SrLaCuSe3 (strontium lanthanum copper selenide) [P-1], point defect V_Cu[0], supercell size: 36 atoms, reference: pure elements
functional: r²SCAN
formation energy E_f: 0.64 eV